| crystal | symmetry | theory | remark | result |
|---|---|---|---|---|
| CaLaIn₄ | No. 44 | the RPA on formation and cohesion (on r²SCAN's orbitals) | from fcc In | formation energy by the RPA -0.49 eV per atom |
| AgTaWO₆ | No. 46 | the RPA on formation and cohesion (on r²SCAN's orbitals) | - | formation energy by the RPA -2.12 eV per atom; cohesive energy by the RPA 5.90 eV per atom |